According to HSE, CrFe3Al2 (space group Cmmm, No. 65) has a theoretical E_gap of 0.0 eV.

According to r2SCAN+rVV10 with HSE06 band edges, Pnma LaYO3 (100) with an I4/mmm Ba2ZrO4 (001) overlayer has a VBM of the film relative to the substrate of 0.37 eV and a CBM of the film relative to the substrate of -1.37 eV.

At the r²SCAN level, MgRuRh6 (space group P4/mmm) shows a volume per atom of 14 Å^3/atom.

According to r²SCAN, TiNb2Pd (space group P4mm) has a distance between nearest niobium atoms of 2.78 Å, a nearest-neighbour Ti–Nb distance of 2.78 Å and a nearest-neighbour Ti–Pd distance of 2.79 Å.

At the r²SCAN level, Zr4V3Mn5 (space group Amm2, No. 38) shows a ρ × λ (worst axis) of 32.8 ×10⁻¹⁶ Ω m² and a charge-current spin polarization Pj of 28 %.

At the r2SCAN+U+rVV10 level, AgCu2PdCl8 (space group P2/m, No. 10) shows an E_above_hull of 48 meV/atom and a ρ of 3.82 g/cm3.

According to SevenNet-l3i5 (machine-learned potential), Ba3MgAg2 (space group P4/mmm, No. 123) has a lowest optical phonon frequency at Γ (imaginary shown as negative) of 32.09 1/cm.

According to r2SCAN+U, a random alloy of LaSc0.125Ti0.875O3 (space group Pnma, No. 62) has an alloy formation energy relative to the end members of 1.5 meV/atom, an alloy interaction parameter of 0.067 eV per shared site, a ρ of 6.13 g/cm3 and a relative excess volume V^E/V_Vegard of 0.0 %.

According to optB86b-vdW, ordered Zr0.5Ti0.5WN (space group Amm2, No. 38) has an electronic density of states near the Fermi level (within about 0.2 eV) of 0.689 states/eV per atom.

According to r2SCAN + spin-orbit coupling, MnAuZn (space group I4mm, No. 107) has a gold orbital moment m_orb for S ∥ c of 0.022 Bohr magnetons, a zinc orbital moment m_orb for S ∥ c of -0.001 Bohr magnetons, an Au orbital moment for magnetization along the b axis of 0.038 Bohr magnetons and a Zn orbital moment for magnetization along the b axis of -0.002 Bohr magnetons.

At the r2SCAN with HSE06 band edges level, a carbon-for-oxygen substitution (C_O) in BeO (space group P4_2/mnm, No. 136) (in the growth regime where the defect forms most readily) shows a charge-state +3 formation energy (EF at the VB maximum) of -0.68 eV, a charge-state +1 formation energy (EF at the VB maximum) of 2.22 eV, a charge-state 0 formation energy (EF at the VB maximum) of 5.00 eV, a charge-state -1 formation energy (EF at the VB maximum) of 9.37 eV and a charge-state -2 formation energy (EF at the VB maximum) of 14.41 eV.

At the r²SCAN level, GaPO2S2 (space group C2) shows an enthalpy of formation of -1.3 eV/atom.

According to r2SCAN+rVV10, SrCuScTe2Se (space group Cmcm, No. 63) (at T = 600 K) has a frequency below which phonons contribute 50% of κL of 42 1/cm and a frequency below which phonons contribute 90% of κL of 118 1/cm.

According to r2SCAN+rVV10, Sr3NiP2 (space group Pnma, No. 62) has an E_above_hull of 81 meV/atom, a crystal binding energy relative to isolated atoms of 3.95 eV/atom and a ρ of 4.29 g/cm3.

At the HSE level, the (010) surface of Hg2BeTe3 (space group Cmc21) (ending in Te over Be, from the bulk band edges) shows a surface ionization potential (IP) of 5.3 eV.

According to DFT-LDA, Sr4Pd2Au (space group R3m, No. 160) (R3m ordering, 75% unlike pairs) (remark: doubtful: it includes the strain energy of another functional's geometry) has an enthalpy of formation of -0.5 eV/atom.

According to r2SCAN+U, HgMnAs4O12 (space group P-31m, No. 162) has a volume per atom of 11 Å^3/atom.

According to r²SCAN, MoSi7C8 (space group P3m1, No. 156) has an electronic density of states near the Fermi level (within about 0.4 eV) of 0.114 states/eV per atom.

At the r²SCAN level, VFeNiPt (space group I-4m2) shows an ε″ (interband, 0.5 eV) of 67, an ε″ (interband, 0.75 eV) of 38, an ε″ (interband, 1 eV) of 30, an ε″ (interband, 1.25 eV) of 36, an ε″ (interband, 1.5 eV) of 41 and an ε″ (interband, 2 eV) of 35.

At the r2SCAN+rVV10 level, the (105) facet of Na3Cd4 (space group Immm, No. 71) (remark: perhaps lowered by a distortion) shows a γ_surf of 0.4 J m-2.

According to r²SCAN, the (110) facet of thortveitite-type Mg2As2O7 (space group C2/m, No. 12) (terminated by 2 O, with Mg beneath, from the bulk band edges) has a surface ionization potential (IP) of 8.1 eV.

According to r²SCAN, Pt2Cu3 (space group R-3m, No. 166) (ε_biax = -1.2% in the (0001) plane) has an electronic density of states near the Fermi level (within about 0.2 eV) of 0.342 states/eV per atom, an E(ε) − E(0) of 4.413 meV/atom and a mean in-plane stress σ∥ (positive = tensile) of -4.792 GPa.

At the r²SCAN level, AuAl5S8 (space group F-43m) (at 300 K) shows a phononic part of the thermal conductivity of 2.1 W/m·K, a monoisotopic lattice thermal conductivity of 2.1 W/m·K, a lattice thermal conductivity including grain-boundary scattering (100 nm grains) of 1.9 W/m·K, a lattice contribution to the thermal diffusivity of 1.1 mm²/s, a volumetric heat capacity at constant volume of 1.94 MJ/(m³ K) and a heat-capacity-weighted anharmonic phonon linewidth as a percentage of frequency of 2.7.

According to r²SCAN, Ca4Ag (space group I-42d, No. 122) has a number of electrons in occupied 4d states per Ag atom of 9.9 and a normalized first moment of the occupied Ag 4d projected density of states about EF of -5.28 eV.